Computed values

1. Zr4CoPt in I422, No. 97: r²SCAN elastic constant C11 171 GPa, elastic constant C12 147 GPa, elastic constant C13 83.0 GPa, elastic constant C33 164 GPa, elastic constant C44 27.4 GPa, elastic constant C66 12.5 GPa